DFT results

trippkeite (CuAs2O4) / BLYP (remark: it relaxed far from the starting structure; in its own antiferromagnetic order) / net moment 0.00 μB/formula unit
RbPdCrF6 in Pnma, orthorhombic / r²SCAN+U / net moment 1.00 μB/formula unit
K2NaInP2 in Ibam / r2SCAN / net moment 0.00 μB/formula unit
Ni9Pt2Mn in P4/mmm, tetragonal / PBEsol (remark: another spin order may be lower) / net moment 9.87 μB/formula unit
KLiPdF5 in C2/c, monoclinic / r2SCAN / net moment 0.00 μB/formula unit
Y2ThFeC3 in P4/mmm, tetragonal / r2SCAN / net moment 0.00 μB/formula unit
Cs3Ba7N in P4/mbm, tetragonal / PBEsol / net moment 0.00 μB/formula unit
Hf6FeCo5 in Immm, orthorhombic / r2SCAN / net moment 5.09 μB/formula unit
Li2DyErSe4 in R-3m, rhombohedral / r²SCAN+rVV10 (remark: 4f moments left out) / net moment 0.00 μB/formula unit
Co4AgAl5 in P4/mmm / PBEsol / net moment 0.41 μB/formula unit
VOBr2 in C2/c, monoclinic / r²SCAN+U+rVV10 / net moment 1.0 μB/formula unit
La5Sn3Se in P63/mcm / r²SCAN+rVV10 / net moment 0.96 μB/formula unit